formula  symmetry  theory  result
La5YAu4Ga2  I4mm  DFT-PBEsol  elastic stiffness coefficient c$_{44}$ 23.11 GPa; Hill-averaged Poisson ratio 0.366; polycrystalline longitudinal sound velocity 3.223 km s⁻¹; polycrystalline transverse sound velocity 1.480 km s⁻¹; elastic Debye temperature θ$_D$ 169.7 K
Pd2P  Fm-3m  DFT-PBEsol  elastic stiffness coefficient c$_{44}$ 44.35 GPa; direction-averaged Drude plasma frequency 6.607 eV; ρ × λ (directional average) 7.136 10⁻¹⁶ Ω m²; Hill-averaged Poisson ratio 0.395; polycrystalline longitudinal sound velocity 5.138 km s⁻¹; polycrystalline transverse sound velocity 2.138 km s⁻¹